CmCoH4 (Cmcm, #63) was studied in HSE06 hybrid DFT, where its calculated bandgap energy equals 1.31 eV. Within r2SCAN meta-GGA, Zn6La2Si3 (P-62m, #189) is found to have a B_0 of 87 GPa. ScAgBaS3 (P21/m, #11) was studied in r2SCAN with spin–orbit coupling (remark: The undoped crystal's own electrons and holes change the coefficient by 10 μV/K or more up to 10¹⁸ per cm³ at 900 K, and the second set's often at heavier doping and lower temperature too. Those values hang on the gap, and on giving electrons and holes the same relaxation time. r2SCAN usually makes a gap too narrow. HSE06 gives these bands a gap of 1.66 eV), where its intrinsic carrier density at 600 K equals 3e+15 cm⁻³ and its intrinsic carrier density at 900 K equals 1.7e+17 cm⁻³. RhPdSe3 (R-3, #148) was studied in r2SCAN meta-GGA, where its density of states at the Fermi energy equals 0.61 per eV per atom. Within DFT (PBEsol), Sc2IrAg (P4/mmm) is found to have a softest optical mode frequency at q = 0 (negative if unstable) of 87.99 cm-1, a 300 K lattice-scattering resistivity in the basal plane of 22.67 μΩ-cm, a phonon-limited electrical resistivity ρ_c at 300 K of 13.94 μΩ-cm, an electron-phonon interaction constant lambda of 0.322 and an electron mean free path at 300 K of 6.934 nm. Within r2SCAN meta-GGA, Li7Nb8O24 (P1) is found to have a valence-band effective DOS at 300 K of 3.4e+20 cm⁻³, a valence-band separation E_v1 − E_v2 within the VBM spin channel of 0.02 eV and a splitting between the highest spin-up and highest spin-down valence states of 0.01 eV. MnPb2NaCl8 (P2/m, #10) was studied in r2SCAN+U+rVV10, where its unsigned on-site spin magnetic moment (Mn, w/ SOC) equals 4.19 μ_B and its total spin magnetization with SOC equals 4.00 μB per formula unit. Within HSE06 hybrid DFT, S 2p3/2 core-level photoemission in Zn3Se2S (Cc, #9) is found to have an E_B referred to the valence-band maximum (VBM) of 160.64 eV. SrCs4I6 (R-3c, #167) was studied in r2SCAN+rVV10, where its first moment of the normalized cesium partial phonon density of states equals 51 cm-1, its first moment of the normalized strontium partial phonon density of states equals 109 cm-1 and its first moment of the normalized iodine partial phonon density of states equals 59 cm-1. Al2S2Se (I41md, #109) was studied in LC-ωPBE, where its calculated minimum vertical band gap equals 8.773 eV. Fe5CoPd3Pt (Pmm2) was studied in MACE-MPA-0 (machine-learned potential), where its ΔH_f equals -0.05 eV atom⁻¹. Within r2SCAN meta-GGA, Pt3MnSr2Si4 (P-4m2, #115) is found to have a maximum ρλ over the transport axes of 70.3 ×10⁻¹⁶ Ω m² and a spin polarization of the current of 11 %.